First-principles data

With r2SCAN+rVV10 with HSE06 band edges, we obtain for a film of AlAs(110) on BeTe(110) (remark: this method missed its lab check) a conduction band discontinuity ΔEc (positive if higher in the film) of -0.65 eV.